{"compound": "Sr2InF7", "space_group": "P2_1/c, No. 14", "method": "DFT (r2SCAN)", "Sr RMS displacement per axis at 298 K [Å]": 0.087, "In RMS displacement per axis at 298 K [Å]": 0.076, "F RMS displacement per axis at 298 K [Å]": 0.111}
{"compound": "La2YScGa4", "space_group": "P4/mmm, No. 123", "method": "DFT (r2SCAN)", "density of states within about 0.2 eV of the Fermi energy [states/eV per atom]": 0.515}
{"compound": "Li4Bi2O5", "space_group": "P-1", "method": "r2SCAN + spin-orbit coupling", "spin-orbit-induced spin splitting in the valence band [meV]": 0.00, "linear-in-k valence-band spin-splitting parameter [eV Å]": 0.00, "conduction-band spin splitting Δc [meV]": 0.00, "conduction-band spin-splitting constant α [eV Å]": 0.00}
{"compound": "tristrontium tungstate (Sr3WO6)", "space_group": "P2_1/c, No. 14", "method": "DFT (r2SCAN)", "distance to the convex hull [meV/atom]": 6, "cohesion energy [eV/atom]": 6.03, "mass per unit volume [g cm⁻³]": 6.11, "ΔHf (incl. SOC) [eV/atom]": -2.982}
{"compound": "BaSnO2", "space_group": "P2_1/c, No. 14", "method": "DFT (r2SCAN)", "rms vibrational amplitude of O in the a direction at 298 K [Å]": 0.133, "rms displacement u_rms of O along [010] at T = 298 K [Å]": 0.133, "rms displacement of O along c at 298 K [Å]": 0.119}
{"compound": "Mg3In2Se6(11-20) surface", "space_group": "R3, No. 146", "system": "outermost layer In2Se3, subsurface Mg2Se2 and, on the other side, outermost layer MgSe, subsurface Mg2Se2", "method": "r2SCAN+rVV10", "surface energy γ̄ (mean of top and bottom surfaces) [J m-2]": 0.54, "occupied surface-state energy relative to the VBM [eV]": 0.34, "mean direction-averaged surface stress (tensile positive) [N/m]": 0.2}
{"compound": "huntite-type terbium ferroborate(10-11) surface", "system": "outermost layer 2 O, subsurface Fe, from the bulk band edges", "method": "r2SCAN+U", "remark": "4f levels left out", "surface electron affinity (EA) [eV]": 4.85}
{"compound": "C4H4N6O7", "space_group": "P-1, No. 2", "method": "r2SCAN+rVV10 shifted to the HSE06 gap", "long-wavelength index of refraction": 1.71, "optical dielectric constant": 2.92, "index of refraction n for 589 nm light": 1.74, "long-wavelength refractive-index anisotropy": 0.214, "optical birefringence at 589 nm": 0.230, "V-number": 29}
{"compound": "Ba2UO2(PO4)2(2 0 -1) surface", "space_group": "C2/m, No. 12", "system": "outermost layer Ba, subsurface O", "method": "DFT (r2SCAN)", "shift of the outer Ba atoms toward the vacuum, relative to the slab midplane [Å]": -0.37}
{"compound": "K2Cd2Te2Se", "space_group": "C2/m, No. 12", "method": "r2SCAN+rVV10", "conduction-band effective mass [mₑ]": 0.26}
{"compound": "K6AlTe4Cl", "space_group": "P6_3mc, No. 186", "method": "r2SCAN+rVV10", "distance to the convex hull [meV/atom]": 0.0, "cohesion energy [eV/atom]": 3.10, "mass per unit volume [g cm⁻³]": 3.16, "ΔHf (incl. SOC) [eV/atom]": -1.374}
{"compound": "Ca2Mn2Ni15", "space_group": "R-3m, No. 166", "method": "DFT (r2SCAN)", "Mn NQCC (absolute value) [MHz]": 34.9, "position of the highest-frequency peak in the manganese NQR spectrum [MHz]": 10.5}
{"compound": "heidornite (Na2Ca3B5O8(SO4)2(OH)2Cl)", "system": "Be_{B} center, 4e (0, 0.81, 0.25)", "method": "r2SCAN with HSE06 band edges", "remark": "further charges may be stable", "number of unpaired electrons per defect of charge 0": 1, "number of unpaired electrons per defect of charge -1": 0.00}
{"compound": "LiMg4Fe2H13", "space_group": "P6_3/mmc, No. 194", "method": "DFT (r2SCAN)", "valence-band hole effective mass within the ab plane [mₑ]": 12, "hole effective mass along the c axis [mₑ]": 29}
{"compound": "Au2Cl13", "space_group": "P-1, No. 2", "method": "r2SCAN+rVV10", "cell volume per atom [Å³/atom]": 25.7}
{"compound": "Rb6Mn3Br14", "space_group": "P3", "method": "DFT (r2SCAN)", "Curie point [K]": 13, "magnetic transition temperature (MFA) [K]": 17, "Weiss temperature θW [K]": 14, "energy span of the magnon dispersion [meV]": 4.6, "magnon stiffness constant D [meV Å²]": 17, "exchange stiffness [pJ/m]": 0.11}
{"compound": "Zr2Tc", "space_group": "Cmcm, No. 63", "method": "DFT (r2SCAN)", "formation energy per atom [eV/atom]": -0.31}
{"compound": "Ir3Si", "space_group": "I4/mcm", "method": "DFT (r2SCAN)", "intraband plasma frequency Ωp [eV]": 2.6, "rms electron speed at EF [×10⁶ m/s]": 0.22, "electronic density of states N(EF) for both spin directions [per eV per atom]": 0.71, "λ": 0.51, "electron-phonon coupling parameter for transport": 0.53, "energy below which phonons contribute 50% of the transport coupling constant λtr [meV]": 17}
{"compound": "Mg2Ga2S5", "space_group": "P-3m1", "method": "r2SCAN+rVV10", "cell volume per atom [Å³/atom]": 19.9}
{"compound": "Ru2InSn", "space_group": "Fm-3m, No. 225", "method": "DFT (r2SCAN)", "optical dielectric constant (real part, 633 nm)": 8.4, "Im(ε) at 633 nm": 19}
{"compound": "AgIn3Sb2Se2", "space_group": "P-4m2, No. 115", "method": "DFT (r2SCAN)", "formation energy per atom [eV/atom]": -0.35}
{"compound": "GaGe4V20S40", "space_group": "I-4", "method": "r2SCAN shifted to the HSE06 gap", "n(E ⊥ c) at 589 nm": 3.36, "refractive index along the c axis at 589 nm": 3.34}
{"compound": "Mg3ZnS4", "space_group": "P-43m, No. 215", "method": "r2SCAN+rVV10", "mass per unit volume [g cm⁻³]": 2.55, "energy relative to competing phases [meV/atom]": 54, "cohesion energy [eV/atom]": 3.89}
{"compound": "VWGe", "space_group": "P4/nmm, No. 129", "method": "DFT (r2SCAN)", "density of states within about 0.2 eV of the Fermi energy [states/eV per atom]": 0.819}
{"compound": "AgMg2GaS4", "space_group": "I-42m, No. 121", "system": "temp. 300 K", "method": "DFT (r2SCAN)", "upper cut-off frequency enclosing 50% of the integrated spectral thermal conductivity κ(ω) for 100 nm grains [cm⁻¹]": 81, "upper cut-off frequency enclosing 90% of the integrated spectral thermal conductivity κ(ω) for 100 nm grains [cm⁻¹]": 194}
{"compound": "LaAlTe2", "space_group": "Pm, No. 6", "method": "r2SCAN+rVV10", "rms vibrational amplitude of La in the a direction at 298 K [Å]": 0.082, "rms displacement u_rms of La along [010] at T = 298 K [Å]": 0.082, "rms displacement of La along c at 298 K [Å]": 0.086, "rms vibrational amplitude of Al in the a direction at 298 K [Å]": 0.137, "rms displacement u_rms of Al along [010] at T = 298 K [Å]": 0.105, "rms displacement of Al along c at 298 K [Å]": 0.102}
{"compound": "HfSe2", "space_group": "R-3m", "system": "at 600 K", "method": "r2SCAN+rVV10", "median mean free path (MFP) of heat-conducting phonons [nm]": 40, "thermal-conductivity-weighted median phonon group velocity [km/s]": 2.5, "thermal-conductivity-weighted median phonon lifetime [ps]": 12}
{"compound": "Sn6Si3Ge", "space_group": "R3m, No. 160", "system": "under an applied pressure of 4.5 GPa", "method": "PET-OMAD-S (machine-learned potential)", "wavenumber of the lowest-lying optical phonon at the Brillouin zone centre (negative if imaginary) [cm⁻¹]": 14.47}
{"compound": "LaTiSbO6(10-12) surface", "space_group": "P-31c, No. 163", "system": "outermost layer 2 O, subsurface 2 O and TiSb", "method": "DFT (r2SCAN)", "shift of the outer O atoms toward the vacuum, relative to the slab midplane [Å]": -0.04}
{"compound": "LuNi5Sn", "space_group": "Pnma", "method": "DFT (r2SCAN)", "nearest-neighbour Ni–Ni distance [Å]": 2.38, "first-neighbor distance r(Ni–Sn) [Å]": 2.52, "first-neighbor distance r(Lu–Ni) [Å]": 2.74}
{"compound": "Na4Mn2Sc3RhO10", "space_group": "P3m1, No. 156", "method": "DFT (r2SCAN)", "largest atomic magnetic moment [Bohr magnetons]": 3.80, "μ0M [T]": 0.00, "ferromagnetic stabilization energy relative to the lowest competing magnetic order [meV per magnetic atom]": -295}
{"compound": "SrSnSe3", "space_group": "Pnma, No. 62", "method": "r2SCAN+rVV10", "rms vibrational amplitude of Se in the a direction at 298 K [Å]": 0.099, "rms displacement u_rms of Se along [010] at T = 298 K [Å]": 0.096, "rms displacement of Se along c at 298 K [Å]": 0.097}